Computed values

With DFT-r2SCAN, we obtain for L12 Fe₃Pt a volume of the unit cell of 52.56 Å³ and a number of formula units Z of 1.
Calculations on Br₆Cs₂HgS (space group I4/mmm) with r²SCAN+rVV10 yield a volume of the unit cell of 686.6 Å³ and a number of atoms in the cell of 20.
Calculations on GaSSeTl (space group R3m) with PBE+D3(BJ) yield a volume of the unit cell (hexagonal axes) of 305.3 Å³ and a number of formula units Z of 3.
Calculations on InO₈Rh₂ScZn₂ (space group C2/m) with HSEsol yield a volume of the unit cell (Z = 2) of 314.6 Å³ and a volume per atom of 11.23 Å³.
Calculations on ZnSnP₂ (zinc tin phosphide) (space group R3m) with DFT-HSE06 yield a volume of the unit cell (hexagonal axes, Z = 3) of 274.0 Å³.
Calculations on fcc indium with PET-OMAD-S (machine-learned potential) yield a volume of the unit cell of 102.4 Å³ and a number of atoms in the cell of 4.
Calculations on Cd2Ga2Se5 (space group P21) with r²SCAN+rVV10 yield a volume of the unit cell (Z = 2) of 463.3 Å³.
Calculations on Cl₅Fr₂Na₃ (space group C2/m) with OFR2 yield a volume of the unit cell (Z = 2) of 591.4 Å³.
Calculations on Pd₃Ta (space group R-3m) with DFT-HSE06 yield a volume of the unit cell (hexagonal axes) of 182.6 Å³ and a number of formula units Z of 3.
Calculations on C₁₅CsNb₃₀O₆ (space group Cm) with DFT-r2SCAN yield a volume of the unit cell (Z = 2) of 1518 Å³ and a volume per atom of 14.60 Å³.
Calculations on RuSe₄ (space group C2/m) with DFT-r2SCAN yield a volume of the unit cell (Z = 2) of 216.8 Å³ and a volume per atom of 21.68 Å³.
With DFT-r2SCAN, we obtain for CHf₄N (space group I-4m2) a volume of the unit cell of 191.2 Å³ and a number of atoms in the cell of 12.